1. film of Pd7Se2(001) on KMgH3(110): r2SCAN+rVV10 shortest distance across 1.66 Å, interface dipole 2.07 eV
2. film of CaTe(100) on SiO2(110) (I-42d): r2SCAN+rVV10 shortest distance across 2.21 Å
3. film of Pt(100) on cubic CdSe(110), lattice match 2: r2SCAN+rVV10 shortest distance across 2.42 Å, interface dipole 0.823 eV
4. Pa-3 CuS2(100) on I4mm Pb2ZrTiO6(110) [perovskite (100)]: r2SCAN+rVV10 shortest distance across 2.73 Å, interface dipole -0.17 eV
5. film of NbIr3(111) on Ta2O5(100): r2SCAN+rVV10 shortest distance across 2.00 Å, interface dipole -0.30 eV
6. film of hexagonal BN(0001) on CrSi2(10-10): r2SCAN+rVV10 shortest distance across 2.27 Å
7. film of Bi2Te3(0001) on Si(111): r2SCAN+rVV10 shortest distance across 2.62 Å
8. film of Ti3Se4(10-10) on YScO3(110): r2SCAN+rVV10 shortest distance across 1.86 Å, interface dipole 2.09 eV
9. film of Ca(100) on ThRh3(100), lattice match 3: r2SCAN+rVV10 shortest distance across 2.80 Å, contact potential -1.98 eV
10. film of CuAl2(110) on RbH(100): r2SCAN+rVV10 shortest distance across 1.73 Å, interface dipole 3.68 eV
11. film of CrO2(110) on VH2(110), lattice match 2: r2SCAN+rVV10 shortest distance across 1.79 Å, contact potential 2.18 eV
12. P63/mcm Sc5Si3(0001) on P-3m1 La2O3(0001): r2SCAN+rVV10 shortest distance across 2.02 Å, interface dipole 1.41 eV
13. film of IrGe(001) on Ba4Sb2O(001): r2SCAN+rVV10 shortest distance across 2.83 Å, interface dipole 2.06 eV
14. Fm-3m CoSi2(110) on I-42d AgGaSe2(101): r2SCAN+rVV10 shortest distance across 2.39 Å, interface dipole 0.348 eV
15. film of AuSn(10-10) on SrNb2O6(101): r2SCAN+rVV10 shortest distance across 2.25 Å, interface dipole 0.10 eV
16. Amm2 BaTiO3(100) on I-4 ZnGa2Se4(100): r2SCAN+rVV10 shortest distance across 3.41 Å